DFT results

Calculations on NdAgPb (P6_3mc) with PBE yield a unit cell volume of 160.8 Å³ and a number of atoms in the cell of 6. With PBEsol, we obtain for BiNiO3 (R3c) a volume of the conventional unit cell (hexagonal axes) of 333.0 Å³, a number of atoms in the cell of 30 and a volume per atom of 11.10 Å³.